Calculated properties

AuTi₃ (No. 63)
functional: r2SCAN meta-GGA
unit cell volume: 271.2 Å³
number of atoms in the cell: 16
volume per atom: 16.95 Å³

Mo₅Ta (No. 65)
functional: DFT (PBE)
unit cell volume: 193.4 Å³
number of formula units Z: 2
volume per atom: 16.12 Å³